Computed values

TiMo3Mn2B4 in Amm2 was studied in r2SCAN, where its quadrupole coupling size (Mn) equals 8.62 MHz and its highest NQR line (Mn) equals 2.50 MHz.
Within r²SCAN+rVV10, Na2Ba2BiSb in P-6m2 is found to have a quadrupole coupling size (Bi) of 45.5 MHz, a highest NQR line (Bi) of 7.59 MHz, a field gradient Vzz (Sb) of 0.97 ×10²¹ V/m², a field gradient's asymmetry (Sb) of 0.00, a quadrupole coupling size (Sb) of 12.7 MHz and a highest NQR line (Sb) of 3.81 MHz.
Within r2SCAN, HfIrGe in Pnma is found to have a quadrupole coupling size (Ge) of 2.57 MHz and a highest NQR line (Ge) of 0.410 MHz.
ordered Cs0.5Li0.5HgCl3 in R-3 was studied in r²SCAN+rVV10, where its quadrupole coupling size (Li) equals 0.0084 MHz, its highest NQR line (Li) equals 0.0042 MHz, its field gradient Vzz (Cl) equals -6.99 ×10²¹ V/m², its field gradient's asymmetry (Cl) equals 0.35, its quadrupole coupling size (Cl) equals 13.8 MHz and its highest NQR line (Cl) equals 7.05 MHz.
ordered Hf1.5Zr0.5Ni in Fmm2 was studied in r2SCAN, where its quadrupole coupling size (Ni) equals 5.08 MHz and its highest NQR line (Ni) equals 2.54 MHz.
Ni5ZnAl2 in I4/mmm was studied in r2SCAN, where its quadrupole coupling size (Al) equals 0.232 MHz and its highest NQR line (Al) equals 0.069 MHz.
Nb4GaB2P in P-6m2 was studied in r2SCAN, where its quadrupole coupling size (B) equals 0.047 MHz, its highest NQR line (B) equals 0.023 MHz, its field gradient Vzz (P) equals -1.22 ×10²¹ V/m² and its field gradient's asymmetry (P) equals 0.00.
Within r2SCAN, Ca2La3Ru in Immm is found to have a quadrupole coupling size (Ru) of 14.6 MHz and a highest NQR line (Ru) of 4.37 MHz.
MgVPd2 in P4/mmm was studied in r2SCAN, where its quadrupole coupling size (V) equals 4.17 MHz, its highest NQR line (V) equals 0.884 MHz, its field gradient Vzz (Pd) equals 2.76 ×10²¹ V/m², its field gradient's asymmetry (Pd) equals 0.61, its quadrupole coupling size (Pd) equals 44.1 MHz and its highest NQR line (Pd) equals 12.4 MHz.
Within r2SCAN, YFe2GeSi in I4mm is found to have a quadrupole coupling size (Ge) of 19.9 MHz, a highest NQR line (Ge) of 3.32 MHz, a field gradient Vzz (Si) of 2.47 ×10²¹ V/m² and a field gradient's asymmetry (Si) of 0.00.
Ba2PdAgAl6 in R-3m was studied in r2SCAN, where its quadrupole coupling size (Al) equals 8.87 MHz and its highest NQR line (Al) equals 2.53 MHz.
Ni2TiIn in P4/mmm was studied in r2SCAN, where its quadrupole coupling size (Ti) equals 16.4 MHz, its highest NQR line (Ti) equals 3.51 MHz, its field gradient Vzz (In) equals -14.1 ×10²¹ V/m², its field gradient's asymmetry (In) equals 0.00, its quadrupole coupling size (In) equals 262 MHz and its highest NQR line (In) equals 43.7 MHz.
strontium nickel tungstate (Sr2NiWO6) in C2/m was studied in r²SCAN+U, where its quadrupole coupling size (Ni) equals 0.763 MHz, its highest NQR line (Ni) equals 0.381 MHz, its field gradient Vzz (W) equals 2.02 ×10²¹ V/m² and its field gradient's asymmetry (W) equals 0.46.
La2Zr2O5Se2 in I4/mmm was studied in r2SCAN, where its quadrupole coupling size (Zr) equals 19.7 MHz, its highest NQR line (Zr) equals 5.91 MHz, its field gradient Vzz (Se) equals 2.81 ×10²¹ V/m² and its field gradient's asymmetry (Se) equals 0.00.
Li2CrHfS4 in P2/m was studied in r2SCAN, where its quadrupole coupling size (Hf) equals 260 MHz and its highest NQR line (Hf) equals 54.5 MHz.
Within r²SCAN+rVV10, Ba2BiAs2 in Cmmm is found to have a quadrupole coupling size (Bi) of 1417 MHz, a highest NQR line (Bi) of 235 MHz, a field gradient Vzz (As) of 24.2 ×10²¹ V/m², a field gradient's asymmetry (As) of 0.91, a quadrupole coupling size (As) of 182 MHz and a highest NQR line (As) of 102 MHz.